First-principles data

monoclinic Ba₅Pt₂O₉(O₂) (No. 15) by r2SCAN => energy above hull 3 meV/atom, cohesive energy 4.92 eV/atom, density 7.40 g/cm³, formation energy with spin-orbit coupling -2.004 eV/atom
monoclinic Ce₂NpZrN₆ (No. 14) by r2SCAN => energy above hull 27 meV/atom, cohesive energy 6.23 eV/atom, density 8.30 g/cm³, formation energy with spin-orbit coupling -1.594 eV/atom
monoclinic Sr₂TeBrCl (No. 12) by r²SCAN+rVV10 => energy above hull 122 meV/atom, cohesive energy 4.16 eV/atom, density 3.66 g/cm³, formation energy with spin-orbit coupling -2.317 eV/atom
rhombohedral Na₄Bi₃VSe₈ (No. 166) by r²SCAN+rVV10 => energy above hull 30 meV/atom, cohesive energy 3.32 eV/atom, density 5.79 g/cm³, formation energy with spin-orbit coupling -0.844 eV/atom